Simulation summary

NiTeO3 (space group Pnma) (compare: mixture) was studied in BEEF-vdW against the same mixture relaxed again, where its BEEF-vdW energy relative to the mixture of competing phases equals 31 meV/atom.

Mg2Ni3Pt (space group No. 194) (compare: mixture) was studied in BEEF-vdW against the same mixture relaxed again, where its BEEF-vdW energy relative to the mixture of competing phases equals 32 meV/atom.

antiperovskite La3InC (compare: mixture) was studied in BEEF-vdW against the same mixture relaxed again, where its BEEF-vdW energy relative to the mixture of competing phases equals 13 meV/atom.